DFT results

Calculations on AlTi3N4 [Pm-3m] with anisotropic Eliashberg theory in r²SCAN yield a superconducting temperature by anisotropic Eliashberg theory in r2SCAN, with any correction for spin-orbit coupling of 13.5 K.